Q: What does r2SCAN give for intermetallic SrPt₂Ga₂ [I4/mmm, No. 139]?
A: The absorption of a small sphere in water (400 to 700 nm) is 25 μm²/μm³ and the absorption of a small sphere in water (700 to 1350 nm) is 4.7 μm²/μm³.

Task: estimate the r2SCAN+rVV10 result for sodium copper manganese telluride (NaCuMnTe₂) [P3m1, No. 156].
Answer: distance to the next valence band of its spin 0.02 eV

Task: estimate the r2SCAN result for Sr2RhAg3Sn4 [P-4m2].
Answer: states at the Fermi level per eV per atom of its element (Sr 4d) 0.46, states at the Fermi level per eV per atom of its element (Rh 4d) 0.94, states at the Fermi level per eV per atom of its element (Ag 4d) 0.072, states at the Fermi level per eV per atom of its element (Sn 5s) 0.066 and states at the Fermi level per eV per atom of its element (Sn 5p) 0.51

Q: What does r2SCAN+rVV10 give for ClNiSe₂ [C2/m, No. 12]?
A: The computed layer band gap is 0.27 eV and the computed layer least direct gap is 0.60 eV.

Task: estimate the r2SCAN result for Sc2AlGe2 [Immm].
Answer: bulk modulus 95 GPa

Q: What does r2SCAN give for intermetallic Ca₂PdGa₁₀ [I4/mmm, No. 139]?
A: The energy of formation is -0.44 eV per atom.

Task: estimate the r2SCAN with HSE06 band edges result for a vacant S site in InPS₄ [I4̄, No. 82] (in the growth that favours it most) (remark: further charges may be stable).
Answer: formation energy with Fermi level in mid gap 1.48 eV

Task: estimate the r2SCAN result for scandium rhodium boride (ScRhB₄) [Cmmm, No. 65].
Answer: field gradient Vzz (Sc) 0.23 ×10²¹ V/m², field gradient's asymmetry (Sc) 0.46, quadrupole coupling size (Sc) 1.25 MHz, highest NQR line (Sc) 0.262 MHz, field gradient Vzz (Rh) 1.62 ×10²¹ V/m² and field gradient's asymmetry (Rh) 0.70

Task: estimate the r2SCAN+rVV10 result for Pb₄S₄SnTe [R3m, No. 160].
Answer: computed least direct gap 0.45 eV and computed band gap with spin-orbit coupling 0.00 eV

Q: What does r2SCAN+U shifted to the HSE06 gap give for strontium nickel oxide (Sr₃Ni₂O₅) [Immm, No. 71]?
A: The computed onset above band gap is 0.40 eV, the onset of direct absorption at 10 per μm is 3.50 eV, the direct absorption at 589 nm is 0.00 per μm and the efficiency of an ideal solar cell 0.5 μm thick by direct absorption is 7.4 %.

Q: What does r2SCAN give for nickel aluminum antimonide (Ni₉AlSb₂) [P4/mmm, No. 123]?
A: The electrons per atom (filled shells, Sb 5p) is 3.5 and the band centre from the Fermi level (filled shells, Sb 5p) is -5.59 eV.

Task: estimate the r2SCAN result for samarium iron aluminum sulfide (Sm₃FeAlS₇) [P6₃, No. 173].
Answer: mean on site force constant (Sm) 118 N/m, mean on site force constant (Fe) 67 N/m, mean on site force constant (Al) 219 N/m and mean on site force constant (S) 122 N/m

Q: What does r2SCAN give for calcium nickel silicide (CaNiSi) [P2₁/c, No. 14] (remark: metallic, and in good metals electrons carry most of the heat)?
A: The bulk over shear modulus is 1.79, the longitudinal sound speed is 5.23 km/s, the transverse sound speed is 2.96 km/s, the mean sound speed is 3.29 km/s, the Debye temperature is 370 K and the minimum lattice thermal conductivity is 0.89 W/(m K).

Q: What does PBEsol give for SeTe₃Ti [Ama2, No. 40]?
A: The energy of formation is -0.50 eV per atom.

Q: What does r2SCAN+rVV10 give for Pb3(BO3)2 [R-3]?
A: The energy of formation is -1.89 eV per atom.

Task: estimate the HSE06 result for strontium rhodium plutonium oxide (Sr₂RhPuO₆) [P2₁/c, No. 14].
Answer: computed least direct gap 1.89 eV

Q: What does r2SCAN give for Sc on the Ni site in L12 GeNi₃ (1 in 24)?
A: The lattice constant a is 3.569 Å, the mean distance from the doped site to its 12 nearest neighbours is 2.601 Å and the change in volume per atom is 2.952 %.

Q: What does r2SCAN+U give for Ca₅Mn₃O₂₄Ti₅Y₃ [P1, No. 1]?
A: The effective density of valence states at 300 K is 1e+20 per cm³, the distance to the next valence band of its spin is 0.01 eV and the distance to the valence top of the other spin is 1.91 eV.

Q: What does r2SCAN give for intermetallic TiNiCuGa [F4̄3m, No. 216]?
A: The elastic constant (C11) is 197 GPa, the elastic constant (C12) is 155 GPa and the elastic constant (C44) is 107 GPa.

Task: estimate the r2SCAN result for La2Pd4AuGe3 [P-4m2].
Answer: interband ε2 (0.5 eV) 75, interband ε2 (0.75 eV) 51, interband ε2 (1 eV) 29, interband ε2 (1.25 eV) 22, interband ε2 (1.5 eV) 14 and interband ε2 (2 eV) 12

Task: estimate the r2SCAN+rVV10 result for tellurium trioxide (TeO₃) [C2/m, No. 12] (at 300 K).
Answer: median free path (heat carriers) 140 nm, median speed (heat carriers) 4.6 km/s and median lifetime (heat carriers) 34 ps

Task: estimate the r2SCAN+rVV10 result for barium tungsten nitride (Ba₅WN₅) [C2/m, No. 12].
Answer: energy of formation -1.03 eV per atom

Task: estimate the r2SCAN+rVV10 result for C₁₂H₁₂CdO₆ [C2/c, No. 15].
Answer: energy above hull 148 meV/atom, cohesive energy 4.96 eV/atom and density 2.07 g/cm³

Q: What does r2SCAN give for barium bismuth ruthenium oxide (Ba₂BiRuO₆) [Fm3̄m, No. 225]?
A: The distance to the next valence band of its spin is 0.01 eV.